DFT results

[the Bethe-Salpeter equation (on r²SCAN's bands)] CsNaTiO3 (space group No. 63): total oscillator strength f_tot of the first bright exciton = 0.19 per nm³, singlet–triplet energy gap ΔEST = 41.3 meV, f_osc (first bright exciton, optimal polarization) = 0.6 per nm³, Eb^BSE (lowest singlet exciton) = 1.599 eV, energy of the first bright exciton relative to the lowest singlet exciton = 219 meV, energy of the first non-dark singlet exciton relative to the lowest singlet = 0.000 meV
[PBE] Cu3Au-type TiPt3: bulk modulus = 236 GPa
[PET-OMAD-S (machine-learned potential)] SrMg2Sb2 (space group No. 164) (remark: without LO-TO splitting): ω_max(Γ) = 233 cm-1
[PBEsol] SrMg2N2 (space group P-3m1): mean atomic volume = 14.2 Å³/atom
[PBEsol] ZnAl4HfN6 (space group Cm): ε(0) = 10.3
[HSE06+D3] LiAsTe2 (space group R-3m): mean atomic volume = 23.4 Å³/atom
[r2SCAN] VNiGa (space group No. 216): D_calc = 7.10 g/cm3, energy above the lowest-energy combination of other phases = 90 meV/atom, atomisation energy per atom = 4.31 eV/atom
[r²SCAN with the coupling to phonons] Ba3Au2 (space group No. 127): Sommerfeld constant γ from r2SCAN = 7.11 mJ/(mol K²)
[r²SCAN+rVV10] PbSnS3 (space group Pnma): mean atomic volume = 24.6 Å³/atom
[PBEsol] ordered In0.5Al0.5N (space group No. 160): single-crystal elastic constant C33 = 345.0 GPa, single-crystal elastic constant C44 = 61.20 GPa, Poisson's ratio νH in the Hill approximation = 0.300, Vickers hardness predicted by an empirical model = 11.30 GPa, polycrystalline longitudinal elastic wave velocity vl = 6.913 km/s, speed of sound (shear waves, polycrystal) = 3.693 km/s
[r2SCAN] rock-salt TiC (space group Fm-3m): bulk resistivity at room temperature = 11.8 micro-ohm cm [lab value: resistivity 52.5 μΩ cm (cubic)]
[r2SCAN] Gd6N(0001) surface (space group No. 162): r²SCAN barrier height Eb for dissociative chemisorption of gaseous H2 = 0.01 eV, r²SCAN co-adsorption energy of adjacent H2 fragments = -2.03 eV, r2SCAN energy change on adsorption of H2 without dissociation = -0.13 eV